Calculated properties

Task: estimate the DD-RSH-CAM result for the Mg_Ga defect in chalcopyrite GaAlN₂ (remark: further charges may be stable).
Answer: (0/1-) CTL above the VBM 1.06 eV and (0/1-) CTL below the CBM 3.81 eV